First-principles data

PtTeBr₂ (P1̄, no. 2)
functional: r²SCAN+rVV10
NN Pt–Br separation: 2.56 Å
NN Pt–Te separation: 2.57 Å
NN Te–Br separation: 2.68 Å

Ca₅Al₂Sb₆ (Pbam, no. 55), at a temperature of 600 K
functional: r²SCAN+rVV10
wavenumber below which modes carry 50% of the heat in a polycrystal with 100 nm grains: 47 1/cm
wavenumber below which modes carry 90% of the heat in a polycrystal with 100 nm grains: 98 1/cm

NaPd₂Ge₂ (I4/mmm, no. 139)
functional: r²SCAN
imaginary dielectric function ε2 (interband only) at 0.5 eV: 59
imaginary dielectric function ε2 (interband only) at 0.75 eV: 35
imaginary dielectric function ε2 (interband only) at 1 eV: 21
imaginary dielectric function ε2 (interband only) at 1.25 eV: 22
imaginary dielectric function ε2 (interband only) at 1.5 eV: 15
imaginary dielectric function ε2 (interband only) at 2 eV: 10

Hf₃PtS₂Se₆ (P2/m, no. 10), uniaxial strain ε = -1% along [010]
functional: HSE06+D3
calculated minimum direct band gap: 0.885 eV
strain energy: 1.074 meV atom⁻¹
uniaxial tensile stress (negative in compression): -1.376 GPa

Nb₁₂In₃Al (Pmmm, no. 47)
functional: r²SCAN
ΔHf: -0.10 eV per atom

CsLiCd₃O₄ (Cm, no. 8)
functional: r²SCAN
energy separation between the two highest valence bands: 0.00 eV

Cd₂Zn₃S₂Te₃ (R3m, no. 160), at 1 gigapascals
functional: GGA-PBEsol
lowest zone-center optical phonon frequency (negative if imaginary): 23.42 1/cm

Mg₂V₂O₇ (C2/c, no. 15), n-type carriers
functional: HSE06 + spin-orbit coupling
Seebeck coefficient at 300 K and a carrier concentration of 1e+18 cm⁻³: -728 μV K⁻¹
Seebeck coefficient at 300 K and a carrier concentration of 1e+19 cm⁻³: -529 μV K⁻¹
Seebeck coefficient at 300 K and a carrier concentration of 1e+20 cm⁻³: -331 μV K⁻¹
Seebeck coefficient at 300 K and a carrier concentration of 1e+21 cm⁻³: -134 μV K⁻¹